Computed values

Hf5Sb3 [P63/mcm], (10-12) surface
functional: r2SCAN
work function: 3.93 eV

Lu(0001) [P63/mmc]/InSe(0001) [P-6m2]
functional: r2SCAN+rVV10 with HSE06 band edges
remark: this method failed a lab check: a barrier's change between two metals on one substrate
electron barrier: 0.79 eV
hole barrier: 0.31 eV

trirutile-type Li2GeF6, calculated at 300 K
functional: r2SCAN
lattice thermal conductivity (a): 4.0 W/(m K)
lattice thermal conductivity (b): 4.0 W/(m K)
lattice thermal conductivity (c): 2.9 W/(m K)

TiNi9Sn2 [P4/mmm]
functional: r2SCAN
states at the Fermi level: 0.39 per eV per atom

intermetallic Y2Cu3Ga5 [P-4m2]
functional: r2SCAN
shear modulus: 44.3 GPa
Young's modulus: 115 GPa
Poisson ratio: 0.30
density: 6.91 g/cm³
hydrostatic bulk modulus: 98.0 GPa
universal anisotropy index: 0.15

Sr8PdAg2 [C2/m]
functional: r2SCAN
volume: 43.7 Å³ per atom

BaCa2Te3 (barium calcium telluride) [P-3m1], electrons in the conduction band
functional: r2SCAN with spin–orbit coupling
highest power factor over relaxation time (300 K): 10 ×10¹⁰ W/(m K² s)
highest power factor over relaxation time (600 K): 28 ×10¹⁰ W/(m K² s)
highest power factor over relaxation time (900 K): 48 ×10¹⁰ W/(m K² s)

intermetallic Sc4PdPt2Ga [R-3m], -0.75% [0001] uniaxial strain
functional: SevenNet-0 (machine-learned potential)
energy relative to the unstrained cell: 0.148 meV/atom
uniaxial stress, positive in tension: -0.333 GPa

AgAu6Al2 [Amm2]
functional: r2SCAN
interband ε2 (0.5 eV): 89
interband ε2 (0.75 eV): 76
interband ε2 (1 eV): 42
interband ε2 (1.25 eV): 35
interband ε2 (1.5 eV): 31
interband ε2 (2 eV): 16

scheelite-type SrMoO4 [I41/a], +0.75% biaxial strain in the (001) plane
functional: r2SCAN
strain normal to the (001) plane: -0.632 %

Th2O2S [P-3m1], (01-12) slab
functional: r2SCAN
surface energy: 0.98 J/m²

HfSi2C3 [Pmm2]
functional: HSE06
calculated band gap: 1.11 eV

Al2SiSe [I-42d]
functional: r2SCAN+rVV10
lattice thermal conductivity along a at 300 K by the Boltzmann equation in r2SCAN: 19.33 W/(m K)
lattice thermal conductivity along b at 300 K by the Boltzmann equation in r2SCAN: 19.33 W/(m K)
lattice thermal conductivity along c at 300 K by the Boltzmann equation in r2SCAN: 18.15 W/(m K)
free path beyond which half of the heat is carried at 300 K by the Boltzmann equation in r2SCAN: 127.0 nm
mean lattice thermal conductivity with one isotope of each element at 300 K by the Boltzmann equation in r2SCAN: 19.80 W/(m K)
share of the heat-carrying phonons' scattering that is by four-phonon collisions at 300 K by the Boltzmann equation in r2SCAN: 8.0 %

intermetallic Zr6PdZn5 [Immm]
functional: r2SCAN
field gradient Vzz (Pd): -0.70 ×10²¹ V/m²
field gradient's asymmetry (Pd): 0.70
quadrupole coupling size (Pd): 11.2 MHz
highest NQR line (Pd): 3.12 MHz

intermetallic Mg3Pd2Zn7 [R-3m]
functional: r2SCAN
interband ε2 (0.5 eV): 155
interband ε2 (0.75 eV): 76
interband ε2 (1 eV): 44
interband ε2 (1.25 eV): 39
interband ε2 (1.5 eV): 23
interband ε2 (2 eV): 17

LaCu2HgSi [I4mm], on the lattice of LaZn2HgSi
functional: r2SCAN+SOC
density of states within about 0.2 eV of the Fermi level: 0.480 states/eV per atom

V12O29 (vanadium oxide) [P-1]
functional: r2SCAN+U
elastic constant (C11): 270 GPa
elastic constant (C12): 76.6 GPa
elastic constant (C13): 47.6 GPa
elastic constant (C22): 138 GPa
elastic constant (C23): 21.4 GPa
elastic constant (C33): 96.4 GPa

YAlCO [P63mc]
functional: HSE06
volume: 13.3 Å³ per atom

intermetallic Sr2Ag2Sn3 [C2/m]
functional: r2SCAN
electrons per atom (filled shells, Ag 4d): 9.8
band centre from the Fermi level (filled shells, Ag 4d): -5.03 eV
electrons per atom (filled shells, Sn 5s): 1.7
band centre from the Fermi level (filled shells, Sn 5s): -7.05 eV
electrons per atom (filled shells, Sn 5p): 3.2
band centre from the Fermi level (filled shells, Sn 5p): -2.34 eV

tetragonal SrHfO3, +1.5% [110] uniaxial strain
functional: HSE06+BSE
binding energy of the lowest direct exciton: 0.536 eV
refractive index at 589 nm with excitons: 2.132

rutile ZnF2 [P42/mnm]
functional: r2SCAN with spin–orbit coupling
valence spin splitting: 0.00 meV
valence spin splitting coefficient α: 0.00 eV Å
conduction spin splitting: 0.00 meV
conduction spin splitting coefficient α: 0.00 eV Å

Ti6W5Co [Immm]
functional: SevenNet-l3i5 (machine-learned potential)
bulk modulus: 191 GPa

Mg3Te2Se [Cc], N substituting for Se (N_Se)
functional: r2SCAN+rVV10 with HSE06 band edges
remark: further charges may be stable
zero phonon line (electron capture at charge 0): 2.53 eV
relaxation energy (electron capture at charge 0): 0.49 eV
mean phonon energy (electron capture at charge 0): 25 meV
lower bound on the Huang Rhys factor (electron capture at charge 0): 19.4
classical barrier to nonradiative capture (electron capture at charge 0): 2.15 eV
emission peak if radiative (electron capture at charge 0): 2.05 eV

tetragonal SrCuO2, calculated at 300 K
functional: r2SCAN
frequency below which heat is carried (50%): 99 cm-1
frequency below which heat is carried (90%): 254 cm-1